Calculated properties

crystal & symmetry & functional & unit-cell volume [Å³] & number of atoms in the cell & volume per atom [Å³] \\
\hline
RbGaH4 & F-43m & r2SCAN meta-GGA & 430.2 & 24 & 17.93 \\